First-principles data

Na2HTeSO5F3 (P21/c) by DFT (r2SCAN) => C11 65.3 GPa, C12 24.3 GPa, C13 30.6 GPa, C22 42.5 GPa, C23 24.4 GPa, C33 49.3 GPa
W2Co3Si (P63/mmc) by DFT (r2SCAN) => C11 569 GPa, C12 173 GPa, C33 535 GPa, C44 157 GPa
BaLa4Se5 (C2/m) by r²SCAN+rVV10 => C11 97.2 GPa, C12 63.4 GPa, C13 42.4 GPa, C22 111 GPa, C23 27.4 GPa, C33 129 GPa
Ta2Fe3Pt4 (C2/m) by DFT (r2SCAN) => C44 125 GPa, C55 80.7 GPa, C66 132 GPa, C15 -0.3 GPa, C25 6.1 GPa, C35 -38.2 GPa